Computed values

formula & space group & functional & result \\
\hline
Sb$_3$S$_2$ & C2/m, #12 & r²SCAN+D4 & exfoliation energy 25.3 meV/Å² \\
rhombohedral Sb$_2$Te$_3$ & - & r²SCAN+rVV10 & exfoliation energy 20.4 meV/Å² \\
2H-WSe$_2$ & - & r²SCAN+D4 & exfoliation energy 20.7 meV/Å² \\
Pt(SO$_4$)$_2$ & P2$_1$/c, #14 & r²SCAN+rVV10 & exfoliation energy 12.1 meV/Å²; exfoliation energy 20 meV/atom; layer ionisation energy 9.34 eV \\